r²SCAN predicts that Tm5NiPb3 (P63/mcm, #193) has a ρλ product along the least favorable axis of 33.9 ×10⁻¹⁶ Ω m².
r²SCAN predicts that CrFeNi (I4mm, #107) has a ρλ product along the least favorable axis of 44.7 ×10⁻¹⁶ Ω m² and a degree of spin polarization of the current of 50 %.
r²SCAN gives YAgO (Cmce, #64) a ρλ product along the least favorable axis of 59.0 ×10⁻¹⁶ Ω m².
r2SCAN+rVV10 gives Y3AuSe2 (Immm, #71) a ρλ product along the least favorable axis of 27.9 ×10⁻¹⁶ Ω m².
r²SCAN gives Cu7Ag2 (I4/mmm, #139) a ρλ product along the least favorable axis of 8.78 ×10⁻¹⁶ Ω m².
r²SCAN predicts that Ti4CN (P2/m) has a ρλ product along the least favorable axis of 15.4 ×10⁻¹⁶ Ω m² and a degree of spin polarization of the current of 19 %.
r²SCAN gives ThMn12-type LaFe12 a ρλ product along the least favorable axis of 17.9 ×10⁻¹⁶ Ω m² and a degree of spin polarization of the current of 50 %.
r2SCAN+rVV10 predicts that NbWSeS3 (Pm, #6) has a ρλ product along the least favorable axis of 763 ×10⁻¹⁶ Ω m².
r²SCAN gives ZrTa5C6 (C2/m, #12) a ρλ product along the least favorable axis of 9.88 ×10⁻¹⁶ Ω m².
r2SCAN+rVV10 predicts that Ta3Te2Se4 (P-6m2, #187) has a ρλ product along the least favorable axis of 246 ×10⁻¹⁶ Ω m² and a degree of spin polarization of the current of -11 %.
r²SCAN predicts that Ca2CuAl3 (P63/mmc, #194) has a ρλ product along the least favorable axis of 26.0 ×10⁻¹⁶ Ω m².
r²SCAN gives Nb3AuN (Cmcm, #63) a ρλ product along the least favorable axis of 22.5 ×10⁻¹⁶ Ω m².
r²SCAN gives V4Rh4Ir5 (I4/m) a ρλ product along the least favorable axis of 15.3 ×10⁻¹⁶ Ω m².
r²SCAN gives Th6Cd7 (Pbam, #55) a ρλ product along the least favorable axis of 41.6 ×10⁻¹⁶ Ω m².
r²SCAN gives NiZn2Ga (P63/mmc, #194) a ρλ product along the least favorable axis of 19.0 ×10⁻¹⁶ Ω m².
r²SCAN predicts that Ti5SnSb2 (I4/mcm, #140) has a ρλ product along the least favorable axis of 32.1 ×10⁻¹⁶ Ω m² and a degree of spin polarization of the current of 7 %.
r²SCAN predicts that Ag3Ga2Al2 (C2/m, #12) has a ρλ product along the least favorable axis of 19.5 ×10⁻¹⁶ Ω m².
r²SCAN predicts that YPd5Au2 (I4/mmm, #139) has a ρλ product along the least favorable axis of 21.6 ×10⁻¹⁶ Ω m².
r²SCAN gives MnAuZn2 (I4/mmm, #139) a ρλ product along the least favorable axis of 11.5 ×10⁻¹⁶ Ω m² and a degree of spin polarization of the current of 65 %.
r²SCAN gives Mn2RhPt (P4/mmm) a ρλ product along the least favorable axis of 15.3 ×10⁻¹⁶ Ω m².
r²SCAN predicts that IrInSn2 (Cmcm, #63) has a ρλ product along the least favorable axis of 34.8 ×10⁻¹⁶ Ω m².
r²SCAN predicts that Pd12CuZn3 (P4/mmm) has a ρλ product along the least favorable axis of 8.45 ×10⁻¹⁶ Ω m².
r²SCAN predicts that V2MoPt (P4/mmm) has a ρλ product along the least favorable axis of 18.7 ×10⁻¹⁶ Ω m².
r²SCAN predicts that Mg3MoPd12 (P4/mmm, #123) has a ρλ product along the least favorable axis of 27.3 ×10⁻¹⁶ Ω m².